Computed values

Y2Ni3 [Cmce] by DFT (r2SCAN) -> root-mean-square band velocity at E_F 2.73 10⁵ m/s, ħω_p,a 2.51 eV, plasma frequency for light polarized along b 2.59 eV, unscreened plasma frequency along c 2.80 eV
cubic perovskite SrNbO₃ by DFT (r2SCAN) -> root-mean-square band velocity at E_F 7.00 10⁵ m/s, ħω_p,a 4.83 eV, plasma frequency for light polarized along b 4.83 eV, unscreened plasma frequency along c 4.83 eV
Pd₃Pt₂In₃ [Cmmm] by DFT (r2SCAN) -> root-mean-square band velocity at E_F 6.24 10⁵ m/s, ħω_p,a 4.33 eV, plasma frequency for light polarized along b 5.01 eV, unscreened plasma frequency along c 4.24 eV